First-principles data

At the r2SCAN meta-GGA level, Ca(OH)Br (space group P63mc) shows a computed electronic band gap of 5.2 eV.